Simulation summary

With r2SCAN meta-GGA, we obtain for Cu₂MgO₄ (Cmcm) a net magnetic moment μ of 0.00 μB/atom.
With HSE06 hybrid DFT, we obtain for CrMoTi₂ (P4/mmm) a net magnetic moment μ of 0.76 μB/atom.
With r2SCAN meta-GGA, we obtain for AlB₂FeMn (Amm2) a net magnetic moment μ of 0.00 μB/atom.
With r²SCAN+rVV10, we obtain for Al₂AsGeK (P3m1) a net magnetic moment μ of 0.00 μB/atom.
Calculations on L12 FePt₃ (Pm3̄m) with DFT (PBEsol) (remark: not the ground state) yield a net magnetic moment μ of 1.07 μB/atom. When FePt3 (disordered, Fm-3m) is measured, the saturation moment per atom is 1 μB (disordered by plastic deformation, 24.9 at.% Fe).
Calculations on NiSc₁₀Zn₃ (P6₃/mmc) with r2SCAN meta-GGA yield a net magnetic moment μ of 0.00 μB/atom.
With r2SCAN meta-GGA, we obtain for AcNbO4 (P2/c) a net magnetic moment μ of 0.00 μB/atom.
With r²SCAN+U, we obtain for TiVO3 (Pna21) a net magnetic moment μ of 0.00 μB/atom.
With r2SCAN meta-GGA, we obtain for In₃LaY (Cmcm) a net magnetic moment μ of 0.08 μB/atom.
Calculations on the (112̄0) surface plane of CaGe₃V (P6₃/mmc) (9.2 Å thick film) with DFT (PBEsol) yield a net magnetic moment μ of 0.12 μB/atom.
With r2SCAN meta-GGA, we obtain for Mo3Cr3Ga2 (R32) a net magnetic moment μ of 0.09 μB/atom.
With r2SCAN meta-GGA, we obtain for CrMgPd₁₄ (P4/mmm) a net magnetic moment μ of 0.14 μB/atom.
With LDA+SOC, we obtain for Al₂Cu₂Ti (I4/mmm) a net magnetic moment μ of 0.00 μB/atom.
With vdW-DF3-opt2, we obtain for Ba₄Cl₅N₂ (Immm) a net magnetic moment μ of 0.00 μB/atom.
With DFT (PBEsol), we obtain for Cu₂MgSnTe₄ (I4̄2m) a net magnetic moment μ of 0.00 μB/atom.
With r²SCAN+U, we obtain for Ag₂CeCl₆Cs (R3̄) a net magnetic moment μ of 0.10 μB/atom.